Calculated properties

Aluminum incorporated on the hafnium sublattice in Hf2N2S (space group Immm, no. 71) (at the chemical potential limit most favorable to the defect) was studied in r2SCAN with HSE06 band edges (remark: further charges may be stable), where its formation energy with Fermi level in mid gap equals 1.84 eV.
The phosphorus self-interstitial in Sr3Ga2P4 (space group C2/c, no. 15) (at the chemical potential limit most favorable to the defect) was studied in r2SCAN with HSE06 band edges, where its formation energy with Fermi level in mid gap equals 1.14 eV.
Within r2SCAN+rVV10 with HSE06 band edges, the gold self-interstitial in Au3NbTe4 (space group P-43m, no. 215) (at the chemical potential limit most favorable to the defect) (remark: further charges may be stable) is found to have a formation energy with Fermi level in mid gap of 1.19 eV.
The oxygen self-interstitial in Ca2SnO4 (calcium orthostannate) (space group Pbam, no. 55) (at the chemical potential limit most favorable to the defect) was studied in r2SCAN with HSE06 band edges, where its formation energy with Fermi level in mid gap equals 1.89 eV.
Cl on O's site in tetragonal scheelite BiVO4 (space group I41/a) (in the growth that favours it most) was studied in r2SCAN with HSE06 band edges (remark: further charges may be stable), where its formation energy with Fermi level in mid gap equals 1.08 eV.
Selenium incorporated on the phosphorus sublattice in Na2Ge3P3 (space group C2/m, no. 12) (Wyckoff position 4i (0.25, 0, 0.8), at the chemical potential limit that most favours the defect) was studied in r2SCAN with HSE06 band edges (remark: further charges may be stable), where its formation energy with Fermi level in mid gap equals 1.13 eV.
Within r2SCAN+rVV10 with HSE06 band edges, fluorine incorporated on the tellurium sublattice in Mg3CdTe4 (space group P-43m, no. 215) (at the chemical potential limit most favorable to the defect) is found to have a formation energy with Fermi level in mid gap of 1.83 eV.
Aluminum incorporated on the tin sublattice in BeZnSn2As4 (space group I-4, no. 82) (Wyckoff 2d, x = 0, y = 0.5, z = 0.75, most favourable chemical potentials for this defect) was studied in r2SCAN with HSE06 band edges, where its formation energy with Fermi level in mid gap equals -0.11 eV.
Li on Ca's site in SrCa3Ge2 (space group Pmc21) (site 2b at 0.5 0.18 0.67, in the growth that favours it most) was studied in r2SCAN with HSE06 band edges, where its formation energy with Fermi level in mid gap equals 0.18 eV.
Ni on Ge's site in Ca4GeN4 (space group P21/c) (in the growth that favours it most) was studied in r2SCAN with HSE06 band edges, where its formation energy with Fermi level in mid gap equals 2.08 eV.
Within r2SCAN with HSE06 band edges, Li on Sr's site in SrCa3O4 (space group Pm-3m) (in the growth that favours it most) (remark: further charges may be stable) is found to have a formation energy with Fermi level in mid gap of -0.25 eV.
A vacant zinc site in MgZnSe2 (space group P3m1, no. 156) (at the chemical potential limit most favorable to the defect) was studied in r2SCAN+rVV10 with HSE06 band edges, where its formation energy with Fermi level in mid gap equals 1.52 eV.
Within r2SCAN with HSE06 band edges, the hydrogen interstitial in CaSc2S4 (space group Pnma, no. 62) (at the chemical potential limit most favorable to the defect) is found to have a formation energy with Fermi level in mid gap of 1.40 eV.
Titanium incorporated on the tantalum sublattice in TlTaS3 (space group Pnma, no. 62) (at the chemical potential limit most favorable to the defect) was studied in r2SCAN with HSE06 band edges, where its formation energy with Fermi level in mid gap equals 0.33 eV.
A vacant zinc site in BiZn2VO6 (space group P-1, no. 2) (Wyckoff position 2i (0.28, 0.91, 0.59), at the chemical potential limit that most favours the defect) was studied in r2SCAN with HSE06 band edges (remark: further charges may be stable), where its formation energy with Fermi level in mid gap equals 2.02 eV.
The oxygen self-interstitial in CoNbO4 (space group C2/m, no. 12) (host decomposition products as atomic reservoirs) was studied in r2SCAN with HSE06 band edges (remark: further charges may be stable), where its formation energy with Fermi level in mid gap equals 2.19 eV.
Within r2SCAN+rVV10 with HSE06 band edges, fluorine incorporated on the sulfur sublattice in PtP2S6 (space group C2, no. 5) (Wyckoff position 4c at (0.24, -0.0, 0.76), growth conditions giving the defect its lowest formation energy) is found to have a formation energy with Fermi level in mid gap of 1.05 eV.
A vacant indium site in In2AsP (space group P-4m2, no. 115) (at the chemical potential limit most favorable to the defect) was studied in r2SCAN+rVV10 with HSE06 band edges (remark: further charges may be stable), where its formation energy with Fermi level in mid gap equals 2.38 eV.
Within r2SCAN with HSE06 band edges, a vacant zinc site in wurtzite-kesterite Ag2ZnSiS4 (at the chemical potential limit most favorable to the defect) (remark: further charges may be stable) is found to have a formation energy with Fermi level in mid gap of 0.30 eV.
Iodine incorporated on the selenium sublattice in RuAsSe (space group P2_1, no. 4) (2a position (0.35, 0.88, 0.88), optimal growth conditions for forming this defect) was studied in r2SCAN with HSE06 band edges (remark: further charges may be stable), where its formation energy with Fermi level in mid gap equals 1.85 eV.
Within r2SCAN with HSE06 band edges, the hydrogen interstitial in HfNb3O6 (space group R-3, no. 148) (at the chemical potential limit most favorable to the defect) is found to have a formation energy with Fermi level in mid gap of 0.51 eV.
Nitrogen incorporated on the selenium sublattice in GaSe2 (space group P1, no. 1) (1a position (0.5, 0.89, 0.24), optimal growth conditions for forming this defect) was studied in r2SCAN+rVV10 with HSE06 band edges (remark: further charges may be stable), where its formation energy with Fermi level in mid gap equals 2.56 eV.
Lithium incorporated on the strontium sublattice in Sr2LaGaO5 (space group Fmmm, no. 69) (8g site at (0.17, 0, 0), under growth conditions most favorable to the defect) was studied in r2SCAN with HSE06 band edges, where its formation energy with Fermi level in mid gap equals -0.18 eV.
Within r2SCAN with HSE06 band edges, a vacant sulfur site in Cu2CdSiSe3S (space group Cm, no. 8) (at the chemical potential limit most favorable to the defect) (remark: further charges may be stable) is found to have a formation energy with Fermi level in mid gap of 1.87 eV.
Within r2SCAN with HSE06 band edges, interstitial Ca in cotunnite-type CaH2 (space group Pnma) (in the growth that favours it most) is found to have a formation energy with Fermi level in mid gap of 2.77 eV.
Within r2SCAN with HSE06 band edges, a vacant sulfur site in Zn4Se3S (space group R3m, no. 160) (at the chemical potential limit most favorable to the defect) (remark: further charges may be stable) is found to have a formation energy with Fermi level in mid gap of 1.95 eV.
Within r2SCAN+rVV10 with HSE06 band edges, nitrogen incorporated on the selenium sublattice in PdGeSeS2 (space group C2/m, no. 12) (at the chemical potential limit most favorable to the defect) is found to have a formation energy with Fermi level in mid gap of 3.25 eV.
Within r2SCAN+rVV10 with HSE06 band edges, interstitial H in BaLaAuSeS2 (space group Cmcm) (in the growth that favours it most) is found to have a formation energy with Fermi level in mid gap of 1.45 eV.
Within r2SCAN with HSE06 band edges, silicon incorporated on the nitrogen sublattice in Ba3Ir(CN)3 (space group P6_3/m, no. 176) (at the chemical potential limit most favorable to the defect) (remark: further charges may be stable) is found to have a formation energy with Fermi level in mid gap of 2.81 eV.
Within r2SCAN with HSE06 band edges, tin on the cadmium site in CdSnF6 (space group R-3, no. 148) (at the chemical potential limit most favorable to the defect) (remark: further charges may be stable) is found to have a formation energy with Fermi level in mid gap of -1.67 eV.
Within r2SCAN+rVV10 with HSE06 band edges, fluorine incorporated on the tellurium sublattice in 3R-molybdenum ditelluride (3a position (0, 0, 0.25), optimal growth conditions for forming this defect) is found to have a formation energy with Fermi level in mid gap of 1.73 eV.
Within r2SCAN with HSE06 band edges, nitrogen incorporated on the oxygen sublattice in BaGa4O7 (space group Pmn2_1, no. 31) (4b (0.23 0.85 0.36), allowed μ_i giving the lowest defect E_form) is found to have a formation energy with Fermi level in mid gap of 2.09 eV.